Simulation summary

With r2SCAN, we obtain for SrEu2Cl6 in I4/mmm a formation enthalpy of -2.78 eV atom⁻¹.

With PBE, we obtain for ScCo₂B₂ in I4/mmm a formation enthalpy of -0.62 eV atom⁻¹.

Calculations on BaSO4 in I41/amd with r2SCAN yield a formation enthalpy of -2.36 eV atom⁻¹. In the lab, BaSO4 (Pnma) shows a formation enthalpy of -1493 kJ/mol (298 K).

With vdW-DF3-opt2, we obtain for Bi₂HgTe₄ in R3̄m a formation enthalpy of -0.15 eV atom⁻¹.

With r²SCAN+D4, we obtain for Hf₃Te₂ in I4/mmm a formation enthalpy of -0.70 eV atom⁻¹.

With r²SCAN+rVV10, we obtain for TlScZrS₆ in C2/m a formation enthalpy of -1.32 eV atom⁻¹.

Calculations on Ga₃PN₂ in I4̄m2 with PBEsol yield a formation enthalpy of -0.35 eV atom⁻¹.

Calculations on LiHS in P4/nmm with r2SCAN yield a formation enthalpy of -0.84 eV atom⁻¹. When LiHS (phase not stated) is measured, the formation enthalpy is -254.4 kJ/mol.

With r²SCAN+rVV10, we obtain for ThGe in Fm3̄m a formation enthalpy of -0.90 eV atom⁻¹.

With r²SCAN+rVV10, we obtain for Hf₂Pd in I4/mmm a formation enthalpy of -0.52 eV atom⁻¹.

Calculations on Mn₂CoSnN in P4/mmm with r2SCAN yield a formation enthalpy of -0.18 eV atom⁻¹.

With r2SCAN, we obtain for W₂CoB₂ in Immm a formation enthalpy of -0.43 eV atom⁻¹.

Calculations on Ti₂RuCu in P4/mmm with SevenNet-l3i5 (machine-learned potential) yield a formation enthalpy of -0.45 eV atom⁻¹.

Calculations on AlB2-type VB₂ in P6/mmm with PBE yield a formation enthalpy of -0.73 eV atom⁻¹. In experiments on VB2 (P6/mmm), the formation enthalpy is -203.67 kJ/mol (298 K).

With r2SCAN, we obtain for Tl₂CdGeTe₄ in I4̄2m a formation enthalpy of -0.34 eV atom⁻¹.

Calculations on Ru5Ir in R32 with SevenNet-l3i5 (machine-learned potential) yield a formation enthalpy of -0.03 eV atom⁻¹.

Calculations on Sc₆ZrGe in P6̄m2 with r2SCAN yield a formation enthalpy of -0.12 eV atom⁻¹.

With r²SCANh, we obtain for Ca₂CoMnO₆ in R3̄ a formation enthalpy of -2.23 eV atom⁻¹.

With r²SCAN+rVV10, we obtain for Y₃GaTe₆ in Fdd2 a formation enthalpy of -1.24 eV atom⁻¹.

Calculations on NaCl-type NdN with r2SCAN yield a formation enthalpy of -1.60 eV atom⁻¹. Experimentally, NdN (Fm-3m) has a formation enthalpy of -73 kcal/mol (NaCl type).

Calculations on CaPt3 in Pm-3m with r2SCAN yield a formation enthalpy of -0.63 eV atom⁻¹.

With r2SCAN, we obtain for CdZn(SeCN)₄ in P2₁ a formation enthalpy of 0.16 eV atom⁻¹.

With r²SCAN+U, we obtain for Mn₇Al₂O₁₀ in C2 a formation enthalpy of -2.30 eV atom⁻¹.

With r²SCAN+rVV10, we obtain for La3AsBr3 in Pm-3m a formation enthalpy of -1.86 eV atom⁻¹.

With PBEsol, we obtain for LiMoO₃ in Pnma a formation enthalpy of -2.10 eV atom⁻¹.

Calculations on CsTl3F4 in Pm with r2SCAN yield a formation enthalpy of -2.12 eV atom⁻¹.

With r2SCAN, we obtain for ZrTcP in Pnma a formation enthalpy of -1.09 eV atom⁻¹.

With r²SCAN+rVV10, we obtain for Cu₂IO₆ in C2/m a formation enthalpy of -0.40 eV atom⁻¹.

With r²SCAN+rVV10, we obtain for NbAs₂ in C2/m a formation enthalpy of -0.64 eV atom⁻¹.

Calculations on SrPdSn in Pnma with r2SCAN yield a formation enthalpy of -0.79 eV atom⁻¹.

Calculations on Cu3PO4 in I-42m (no spin) with r²SCAN+rVV10 yield a formation enthalpy of -1.21 eV atom⁻¹.

With r²SCAN+D3, we obtain for La₂Br₃Cl₃ in P6̄ a formation enthalpy of -2.58 eV atom⁻¹.